First-principles data

Formula & Symmetry & Theory & Remark & Result \\
\hline
ZrTiGe₂ & P6̄m2 & PBE & - & volume of the unit cell 76.25 Å³; number of formula units Z 1 \\
Al₆As₅P & P31m & GFN1-xTB (tight binding) & - & volume of the unit cell (Z = 1) 258.9 Å³ \\
PdPt₃Sn₄ & Pm & PBEsol & - & volume of the unit cell (Z = 1) 153.3 Å³ \\
CrAgTe₄ & P2/m & HSE06 & not the ground state & volume of the unit cell 171.2 Å³; number of formula units Z 1 \\
double perovskite Sr₂EuSbO₆ & - & r2SCAN & - & volume of the unit cell 288.4 Å³; number of atoms in the cell 20; volume per atom 14.42 Å³ \\
Y3Zr & Pmm2 & PET-OMAD-S (machine-learned potential) & - & volume of the unit cell (Z = 1) 113.3 Å³ \\
TiNiC & P6̄2m & PBEsol & - & volume of the unit cell 85.20 Å³; number of atoms in the cell 9 \\
MnGaB & Pnma & r2SCAN & - & volume of the unit cell 130.2 Å³; number of atoms in the cell 12 \\
PbRuO₃Se & Amm2 & MACE-MPA-0 (machine-learned potential) & - & volume of the unit cell 203.8 Å³; number of atoms in the cell 12 \\
TaV₂MoP₄ & Pmm2 & PET-OMat-S (machine-learned potential) & - & volume of the unit cell (8 atoms) 114.3 Å³ \\
SnSiP₂ & R3m & r2SCAN & - & volume of the unit cell (hexagonal axes) 292.8 Å³; number of atoms in the cell 12; volume per atom 24.40 Å³ \\
Cu₂SiTe₃ & Cc & PBEsol & - & volume of the unit cell (Z = 4) 608.8 Å³; volume per atom 25.37 Å³ \\
RaSr2Cd6As6 & P-31m & MS0 & - & volume of the unit cell (Z = 1) 401.3 Å³ \\
KCd₂BO₃BrCl & R3 & PBEsol & - & volume of the unit cell (hexagonal axes) 672.5 Å³; number of atoms in the cell 27 \\
MnFe₃ & P6₃/mmc & r2SCAN & - & volume of the unit cell (Z = 2) 104.3 Å³ \\
MnRhTe & F4̄3m & WC & - & volume of the unit cell 224.6 Å³; number of atoms in the cell 12 \\